Task: estimate the r2SCAN meta-GGA result for Rb2In2B2P4O16(OH)2 (space group P-1, #2).
Answer: 4p orbital population per Rb atom (occupied states) 6.0, occupied Rb 4p band center relative to the valence band maximum -7.93 eV, 5s orbital population per In atom (occupied states) 0.5, occupied In 5s band center relative to the valence band maximum -6.17 eV, 5p orbital population per In atom (occupied states) 0.8 and occupied In 5p band center relative to the valence band maximum -4.46 eV

Q: What does r2SCAN meta-GGA give for CeRuIn5 (space group P4/mmm, #123)?
A: The 5d orbital population per Ce atom (occupied states) is 2.6, the band center ε_5d − E_F of occupied Ce states is -2.24 eV, the 4f orbital population per Ce atom (occupied states) is 1.1, the band center ε_4f − E_F of occupied Ce states is -0.47 eV, the 4d orbital population per Ru atom (occupied states) is 7.6 and the band center ε_4d − E_F of occupied Ru states is -1.73 eV.

Task: estimate the r2SCAN meta-GGA result for Ho3GaO6 (space group Cmc21, #36).
Answer: 2p orbital population per O atom (occupied states) 4.9 and occupied O 2p band center relative to the valence band maximum -1.80 eV

Q: What does r2SCAN+U+rVV10 give for LiTl2CrCl6 (space group P-3m1, #164)?
A: The 6s orbital population per Tl atom (occupied states) is 2.0, the occupied Tl 6s band center relative to the valence band maximum is -2.74 eV, the 6p orbital population per Tl atom (occupied states) is 0.7, the 3d orbital population per Cr atom (occupied states) is 4.5, the occupied Cr 3d band center relative to the valence band maximum is -1.98 eV and the 3p orbital population per Cl atom (occupied states) is 5.5.

Q: What does r2SCAN meta-GGA give for Lu3TaO7 (space group Pnma, #62)?
A: The 2p orbital population per O atom (occupied states) is 4.9 and the occupied O 2p band center relative to the valence band maximum is -2.41 eV.

Task: estimate the r2SCAN meta-GGA result for Ta2V3Sn (space group P63/mmc, #194).
Answer: 5p orbital population per Sn atom (occupied states) 3.1 and band center ε_5p − E_F of occupied Sn states -3.65 eV

Task: estimate the r2SCAN+rVV10 result for Ba2Sc2Bi2As (space group I4/mmm, #139).
Answer: 5p orbital population per Ba atom (occupied states) 6.0, band center ε_5p − E_F of occupied Ba states -14.76 eV, 3d orbital population per Sc atom (occupied states) 1.8, band center ε_3d − E_F of occupied Sc states -2.64 eV, 6s orbital population per Bi atom (occupied states) 1.8 and band center ε_6s − E_F of occupied Bi states -11.07 eV

Q: What does r2SCAN meta-GGA give for CsBrF2 (space group R-3m, #166)?
A: The 5p orbital population per Cs atom (occupied states) is 6.0, the occupied Cs 5p band center relative to the valence band maximum is -5.81 eV, the 4p orbital population per Br atom (occupied states) is 4.6, the occupied Br 4p band center relative to the valence band maximum is -1.35 eV, the 2p orbital population per F atom (occupied states) is 5.5 and the occupied F 2p band center relative to the valence band maximum is -2.77 eV.

Q: What does r2SCAN meta-GGA give for BaCuInS3 (space group Cmcm, #63)?
A: The 5p orbital population per Ba atom (occupied states) is 6.0, the occupied Ba 5p band center relative to the valence band maximum is -13.02 eV, the 3d orbital population per Cu atom (occupied states) is 9.8, the occupied Cu 3d band center relative to the valence band maximum is -1.47 eV, the 5s orbital population per In atom (occupied states) is 0.9 and the occupied In 5s band center relative to the valence band maximum is -6.76 eV.

Task: estimate the r2SCAN meta-GGA result for CuPdSbSe3 (space group P212121, #19).
Answer: 3d orbital population per Cu atom (occupied states) 9.7, occupied Cu 3d band center relative to the valence band maximum -2.03 eV, 4d orbital population per Pd atom (occupied states) 9.0, occupied Pd 4d band center relative to the valence band maximum -2.83 eV, 5s orbital population per Sb atom (occupied states) 1.9 and occupied Sb 5s band center relative to the valence band maximum -8.77 eV

Task: estimate the r2SCAN meta-GGA result for Mg2Pt3Cu (space group Cmmm, #65).
Answer: 5d orbital population per Pt atom (occupied states) 9.3, band center ε_5d − E_F of occupied Pt states -3.09 eV, 3d orbital population per Cu atom (occupied states) 9.8 and band center ε_3d − E_F of occupied Cu states -2.42 eV

Task: estimate the r2SCAN meta-GGA result for Sr2Ca3Au2 (space group C2/m, #12).
Answer: 5d orbital population per Au atom (occupied states) 9.9 and band center ε_5d − E_F of occupied Au states -4.80 eV

Q: What does r2SCAN+rVV10 give for C2H5N4O3PZn (space group P21/c)?
A: The 2p orbital population per O atom (occupied states) is 5.1, the occupied O 2p band center relative to the valence band maximum is -2.97 eV, the 2p orbital population per N atom (occupied states) is 4.0, the occupied N 2p band center relative to the valence band maximum is -4.19 eV, the 1s orbital population per H atom (occupied states) is 0.6 and the occupied H 1s band center relative to the valence band maximum is -6.39 eV.

Q: What does r2SCAN meta-GGA give for potassium yttrium polyphosphate (space group C2/c, #15)?
A: The 2p orbital population per O atom (occupied states) is 5.0 and the occupied O 2p band center relative to the valence band maximum is -2.89 eV.

Task: estimate the r2SCAN meta-GGA result for Nb2GaB (space group P63/mmc, #194).
Answer: 4d orbital population per Nb atom (occupied states) 4.1, band center ε_4d − E_F of occupied Nb states -2.50 eV, 4s orbital population per Ga atom (occupied states) 1.2, band center ε_4s − E_F of occupied Ga states -5.98 eV, 4p orbital population per Ga atom (occupied states) 2.1 and band center ε_4p − E_F of occupied Ga states -2.43 eV

Q: What does r2SCAN+rVV10 give for Ba3Si2P4 (space group C2/c)?
A: The 5p orbital population per Ba atom (occupied states) is 6.0, the occupied Ba 5p band center relative to the valence band maximum is -13.03 eV, the 3p orbital population per Si atom (occupied states) is 2.5, the 3p orbital population per P atom (occupied states) is 4.4 and the occupied P 3p band center relative to the valence band maximum is -1.83 eV.

Task: estimate the r2SCAN+U result for Ba2Fe3HP6O22 (space group P-1, #2).
Answer: 5p orbital population per Ba atom (occupied states) 6.0, occupied Ba 5p band center relative to the valence band maximum -10.32 eV, 3d orbital population per Fe atom (occupied states) 5.6, occupied Fe 3d band center relative to the valence band maximum -5.68 eV, 1s orbital population per H atom (occupied states) 0.4 and occupied H 1s band center relative to the valence band maximum -7.78 eV

Q: What does r2SCAN meta-GGA give for KCaBO3 (space group P63/mmc, #194)?
A: The 3p orbital population per K atom (occupied states) is 6.0, the occupied K 3p band center relative to the valence band maximum is -12.24 eV, the 2p orbital population per B atom (occupied states) is 1.1, the occupied B 2p band center relative to the valence band maximum is -4.24 eV, the 2p orbital population per O atom (occupied states) is 5.1 and the occupied O 2p band center relative to the valence band maximum is -2.62 eV.

Task: estimate the r2SCAN+U result for Fr2FeF6 (space group I4/mmm, #139).
Answer: 3d orbital population per Fe atom (occupied states) 5.4, occupied Fe 3d band center relative to the valence band maximum -5.87 eV, 2p orbital population per F atom (occupied states) 5.6 and occupied F 2p band center relative to the valence band maximum -2.57 eV

Task: estimate the r2SCAN+rVV10 result for C6H16CoN10O8 (space group P-1, #2).
Answer: 2p orbital population per N atom (occupied states) 3.0, occupied N 2p band center relative to the valence band maximum -5.46 eV, 1s orbital population per H atom (occupied states) 0.4 and occupied H 1s band center relative to the valence band maximum -8.14 eV

Task: estimate the r2SCAN+U result for NiCo2Ti3(PO4)6 (space group R3, #146).
Answer: 3p orbital population per P atom (occupied states) 1.0, occupied P 3p band center relative to the valence band maximum -5.64 eV, 2p orbital population per O atom (occupied states) 5.0 and occupied O 2p band center relative to the valence band maximum -3.43 eV

Task: estimate the r2SCAN meta-GGA result for PbCuScSe3 (space group Cmcm, #63).
Answer: 6s orbital population per Pb atom (occupied states) 2.0, occupied Pb 6s band center relative to the valence band maximum -7.98 eV, 6p orbital population per Pb atom (occupied states) 1.5, 3d orbital population per Cu atom (occupied states) 9.7, occupied Cu 3d band center relative to the valence band maximum -2.22 eV and 3d orbital population per Sc atom (occupied states) 1.7

Task: estimate the r2SCAN meta-GGA result for Fe2Pt3Au (space group P4/mmm, #123).
Answer: 3d orbital population per Fe atom (occupied states) 6.5, band center ε_3d − E_F of occupied Fe states -3.46 eV, 5d orbital population per Pt atom (occupied states) 9.1, band center ε_5d − E_F of occupied Pt states -3.46 eV, 5d orbital population per Au atom (occupied states) 9.7 and band center ε_5d − E_F of occupied Au states -4.38 eV

Task: estimate the r2SCAN meta-GGA result for Ta3WRu2 (space group P4/mmm, #123).
Answer: 5d orbital population per Ta atom (occupied states) 3.8, band center ε_5d − E_F of occupied Ta states -3.36 eV, 5d orbital population per W atom (occupied states) 5.1, band center ε_5d − E_F of occupied W states -2.68 eV, 4d orbital population per Ru atom (occupied states) 7.3 and band center ε_4d − E_F of occupied Ru states -3.59 eV